Simulation summary

[DFT (r2SCAN)] tetragonal Y2AlSi2 (P4/mbm): formation energy from the elements = -0.77 eV/atom
[r²SCAN with HSE06 band edges] orthorhombic Y2W3O12 (Pbcn), interstitial O, in the growth that favours it most: defect formation energy E^f for a mid-gap Fermi level = 2.15 eV
[DFT (r2SCAN)] GaSbAs2 (R-3m), on the lattice of GaAlAs2: lowest zone-centre optic mode frequency (negative when imaginary) = 129.5 cm-1, ρ_ph(300 K) in the ab plane = 6.298 μΩ·cm, c-axis ρ_e-ph at 300 K = 5.808 μΩ·cm, dimensionless electron–phonon coupling λ_el-ph = 0.413, 300 K electron mean free path = 15.02 nm
[hybrid DFT (HSE06)] rhombohedral Ca3Al2O6 (R-3): calculated E_gap = 4.90 eV